First-principles data

| compound | symmetry | method | remark | result |
|---|---|---|---|---|
| PbSnSTe | C2/m | DFT-r2SCAN | - | cell volume 469.5 Å³; number of atoms in the cell 16; volume per atom 29.35 Å³ |
| RbPrSe₂ | R-3m | CHGNet 0.3.0 (machine-learned potential) | - | cell volume (hexagonal axes) 409.0 Å³; number of formula units Z 3 |
| Ag₂ZrBr₆ | P-31m | r2SCAN+rVV10 | - | cell volume 249.4 Å³; number of formula units Z 1; volume per atom 27.71 Å³ |
| MoSCl | F-43m | rev-vdW-DF2 | - | cell volume (Z = 16) 909.6 Å³; volume per atom 18.95 Å³ |
| Tl₂MoSe₄ | P-62m | DFT-r2SCAN | - | cell volume (7 atoms) 200.7 Å³ |
| SbAs₂P₉ | P1 | rVV10 | doubtful | cell volume (Z = 1) 262.3 Å³; volume per atom 21.86 Å³ |
| LuTa₃O₉ | P2₁/m | DFT-r2SCAN | - | cell volume (Z = 2) 299.3 Å³ |
| K₂PbSeTe | P2₁/m | DFT-HSE06 | - | cell volume 418.5 Å³; number of formula units Z 2 |
| Y₂O₃ (yttria) | P-4m2 | DFT-PBEsol | - | cell volume 76.61 Å³; number of formula units Z 1 |
| Na3ScIr2Te6 | C2/m | r2SCAN+rVV10 | - | cell volume 626.9 Å³; number of atoms in the cell 24 |
| spinel cadmium indate | Fd-3m | DFT-PBEsol | - | cell volume (Z = 8) 776.4 Å³ |
| SrAl₂As₂ | P6₃/mmc | DFT-PBEsol | - | cell volume (10 atoms) 244.4 Å³ |
| LiMgRhAs | F-43m | DFT-PBEsol | - | cell volume 227.5 Å³; number of formula units Z 4 |
| AgAl₃S₅ | P1 | r2SCAN+rVV10 | - | cell volume 189.0 Å³; number of formula units Z 1 |
| TiGe₂O₆ | C2 | DFT-PBE | - | cell volume (Z = 4) 580.7 Å³ |
| Na₃NbO₈ | I-42m | DFT-PBEsol | - | cell volume (24 atoms) 296.8 Å³ |
| PbBr2 | P-3m1 | r2SCAN+rVV10 | - | cell volume (3 atoms) 105.4 Å³ |
| Pb₃SSe₂ | Immm | LAK | - | cell volume (12 atoms) 366.4 Å³; volume per atom 30.53 Å³ |
| antifluorite lithium selenide | - | DFT-r2SCAN | - | cell volume 215.0 Å³; number of atoms in the cell 12 |
| SrLa₄Bi₅ | Immm | r2SCAN+rVV10 | - | cell volume 736.6 Å³; number of formula units Z 2 |
| La₄Bi₂O | I4/mmm | r2SCAN+rVV10 | - | cell volume 415.8 Å³; number of formula units Z 2; volume per atom 29.70 Å³ |
| MoN₂ (molybdenum dinitride) | P6₃/mmc | r2SCAN+rVV10 | - | cell volume 56.34 Å³; number of atoms in the cell 6; volume per atom 9.390 Å³ |
| Sr3Hg2Mg2P4 | P-3m1 | DFT-r2SCAN | - | cell volume 272.1 Å³; number of atoms in the cell 11 |
| CoNiSi₄ | R-3m | DFT-PBE | - | cell volume (hexagonal axes) 233.8 Å³; number of formula units Z 3 |